DFT results

Calculations on tetragonal Ag₉Zn₂Ga (space group P4/mmm) with r2SCAN yield an Ag 4d contribution to N(EF) in states per eV per Ag atom of 0.047, a Zn 3d contribution to N(EF) in states per eV per Zn atom of 0.004, a Ga 4s contribution to N(EF) in states per eV per Ga atom of 0.085 and a Ga 4p contribution to N(EF) in states per eV per Ga atom of 0.63.

With r2SCAN, we obtain for orthorhombic Sc₂Co₂Ge (space group Immm) a Sc 3d contribution to N(EF) in states per eV per Sc atom of 0.38, a Co 3d contribution to N(EF) in states per eV per Co atom of 0.37, a Ge 4s contribution to N(EF) in states per eV per Ge atom of 0.009 and a Ge 4p contribution to N(EF) in states per eV per Ge atom of 0.24.